First-principles data

Task: estimate the DFT-r2SCAN result for Ca₃In₂Sn₄ (C2/m).
Answer: bulk modulus K 41 GPa